Calculated properties

crystal & symmetry & functional & vdW-corrected r2SCAN Reuss bound on the bulk modulus at T = 300 K [GPa] \\
\hline
CdInAsS & R3m & r2SCAN+rVV10, Reuss's bound at 300 K & 59.4 \\